First-principles data

Compound	Symmetry	Functional	Mean free path of conduction electrons at 300 K with the r2SCAN meta-GGA [nm]
rhombohedral AlNb6Ta	R-3m	phonons alone in r²SCAN, at 300 K	2.4
monoclinic Sc6N5	C2/m	phonons alone in r²SCAN, at 300 K	14.4
full-Heusler InNi2Sc	-	phonons alone in r²SCAN, at 300 K	7.0